Simulation summary

| formula | symmetry | theory | result |
|---|---|---|---|
| BaZn2(BO3)2 | P-1 | r²SCAN | elastic constant (C45) 2.8 GPa; elastic constant (C46) 2.2 GPa; elastic constant (C56) 3.1 GPa |
| TlSbF$_{4}$ | P2$_{1}$/c | r²SCAN | elastic constant (C44) 6.0 GPa; elastic constant (C55) 8.0 GPa; elastic constant (C66) 7.0 GPa; elastic constant (C15) -3.0 GPa; elastic constant (C25) -5.1 GPa; elastic constant (C35) -2.2 GPa |
| Ca$_{6}$IrZn | Amm2 | r²SCAN | elastic constant (C11) 46.6 GPa; elastic constant (C12) 19.9 GPa; elastic constant (C13) 16.6 GPa; elastic constant (C22) 47.5 GPa; elastic constant (C23) 23.0 GPa; elastic constant (C33) 31.3 GPa |
| ordered AgGa$_{0.75}$Al$_{0.25}$ | C2/m | r²SCAN | elastic constant (C11) 156 GPa; elastic constant (C12) 58.1 GPa; elastic constant (C13) 69.0 GPa; elastic constant (C22) 95.3 GPa; elastic constant (C23) 91.0 GPa; elastic constant (C33) 112 GPa |
| La$_{10}$Si$_{17}$ | Imm2 | r²SCAN | elastic constant (C11) 138 GPa; elastic constant (C12) 57.1 GPa; elastic constant (C13) 58.0 GPa; elastic constant (C22) 133 GPa; elastic constant (C23) 31.9 GPa; elastic constant (C33) 137 GPa |
| HfAg$_{5}$ | C2/m | r²SCAN | elastic constant (C46) -8.5 GPa |
| MnB2 | Pmmn | r²SCAN | elastic constant (C11) 447 GPa; elastic constant (C12) 162 GPa; elastic constant (C13) 70.3 GPa; elastic constant (C22) 438 GPa; elastic constant (C23) 62.9 GPa; elastic constant (C33) 790 GPa |
| Y4Cu3In | Pmm2 | r²SCAN | elastic constant (C44) 32.3 GPa; elastic constant (C55) 5.2 GPa; elastic constant (C66) 44.0 GPa |
| Ni$_{3}$RuAl$_{4}$ | P4/mmm | r²SCAN | elastic constant (C11) 262 GPa; elastic constant (C12) 148 GPa; elastic constant (C13) 140 GPa; elastic constant (C33) 286 GPa; elastic constant (C44) 123 GPa; elastic constant (C66) 137 GPa |
| C$_{12}$H$_{8}$CdN$_{8}$ | C2/c | r2SCAN+rVV10 | elastic constant (C44) 4.2 GPa; elastic constant (C55) 9.4 GPa; elastic constant (C66) 5.9 GPa; elastic constant (C15) 5.9 GPa; elastic constant (C25) 0.2 GPa; elastic constant (C35) -4.8 GPa |
| Sc11Sb3O24 | P1 | r²SCAN | elastic constant (C44) 66.2 GPa; elastic constant (C55) 83.1 GPa; elastic constant (C66) 80.2 GPa; elastic constant (C14) 1.3 GPa; elastic constant (C15) -13.7 GPa; elastic constant (C16) 3.3 GPa |
| YRhZn$_{3}$ | P2$_{1}$/m | r²SCAN | elastic constant (C11) 125 GPa; elastic constant (C12) 58.3 GPa; elastic constant (C13) 98.2 GPa; elastic constant (C22) 154 GPa; elastic constant (C23) 77.4 GPa; elastic constant (C33) 122 GPa |